DFT (r2SCAN) run on triclinic ordered CuIn0.5Al0.5Se0.5S1.5 (No. 1) finished: slope of E_g versus pressure = 53.3 meV/GPa, theoretical hydrostatic deformation potential of the gap (dE_g/dlnV) = -4.08 eV, theoretical slope of the minimum direct gap vs. ln(V/V_0) = -4.08 eV, bulk modulus = 76.4 GPa
r2SCAN+U run on Bi6VO8(PO4)2 (C2) finished: slope of E_g versus pressure = 32.4 meV/GPa, theoretical hydrostatic deformation potential of the gap (dE_g/dlnV) = -1.95 eV, theoretical slope of the minimum direct gap vs. ln(V/V_0) = -1.96 eV, volume dependence of the magnetic moment, ∂ln m/∂ln V = -0.10, bulk modulus = 60.2 GPa
DFT (r2SCAN) run on trigonal CaO6SbTa (No. 163) finished: slope of E_g versus pressure = 15.9 meV/GPa, theoretical hydrostatic deformation potential of the gap (dE_g/dlnV) = -1.51 eV, theoretical slope of the minimum direct gap vs. ln(V/V_0) = -1.55 eV, bulk modulus = 95.0 GPa
r2SCAN+rVV10 run on CsNiCl3-type Br3CdCs finished: slope of E_g versus pressure = -15.4 meV/GPa, theoretical hydrostatic deformation potential of the gap (dE_g/dlnV) = 0.28 eV, theoretical slope of the minimum direct gap vs. ln(V/V_0) = 0.28 eV, bulk modulus = 17.9 GPa